* TaNi3Pt4 in I4/mmm: DFT-r2SCAN formation energy relative to the convex hull 29 meV per atom, E_coh 5.98 eV per atom, DOS at EF 0.67 per eV per atom, bare electronic specific heat coefficient γ 12.56 mJ/(mol K²), mass density 17.06 g cm⁻³, E_form (SOC) -0.394 eV per atom
* TiPdCuZn in F-43m: DFT-r2SCAN formation energy relative to the convex hull 43 meV per atom, E_coh 3.91 eV per atom, DOS at EF 0.78 per eV per atom, bare electronic specific heat coefficient γ 7.40 mJ/(mol K²), mass density 8.39 g cm⁻³
* AgAu5 in P-62m: DFT-r2SCAN formation energy relative to the convex hull 9 meV per atom, E_coh 3.36 eV per atom, DOS at EF 0.27 per eV per atom, bare electronic specific heat coefficient γ 3.84 mJ/(mol K²), mass density 17.26 g cm⁻³, E_form (SOC) -0.028 eV per atom
* TaRu6In5 in Cmmm: DFT-r2SCAN formation energy relative to the convex hull 105 meV per atom, E_coh 4.96 eV per atom, DOS at EF 0.60 per eV per atom, bare electronic specific heat coefficient γ 16.9 mJ/(mol K²), mass density 11.61 g cm⁻³, E_form (SOC) -0.150 eV per atom
* CaZn7Al5 in Imm2: DFT-r2SCAN formation energy relative to the convex hull 77 meV per atom, E_coh 2.42 eV per atom, DOS at EF 0.29 per eV per atom, bare electronic specific heat coefficient γ 8.7 mJ/(mol K²), mass density 4.89 g cm⁻³
* Y2IrGa in P21/m: DFT-r2SCAN formation energy relative to the convex hull 35 meV per atom, E_coh 5.37 eV per atom, DOS at EF 0.82 per eV per atom, bare electronic specific heat coefficient γ 7.76 mJ/(mol K²), mass density 8.10 g cm⁻³, E_form (SOC) -0.815 eV per atom
* KPdAs in C2/m: r2SCAN+rVV10 formation energy relative to the convex hull 36 meV per atom, E_coh 3.31 eV per atom, DOS at EF 0.45 per eV per atom, bare electronic specific heat coefficient γ 3.15 mJ/(mol K²), mass density 4.85 g cm⁻³
* Zr2Cu3Zn in P63/mmc: DFT-r2SCAN formation energy relative to the convex hull 55 meV per atom, E_coh 4.27 eV per atom, DOS at EF 0.81 per eV per atom, bare electronic specific heat coefficient γ 11.40 mJ/(mol K²), mass density 7.87 g cm⁻³